Formula & Space group & Theory & Bulk modulus B [GPa] \\
\hline
HfGeTe & P4/nmm & r2SCAN meta-GGA & 40 \\
Hf$_6$VMoSi$_4$ & C2/m & DFT (PBEsol) & 154 \\
perovskite SrHfS3 & Pnma & r2SCAN meta-GGA & 79 \\
SrTi$_4$(AsO$_4$)$_6$ & R$\bar{3}$ & r2SCAN meta-GGA & 60 \\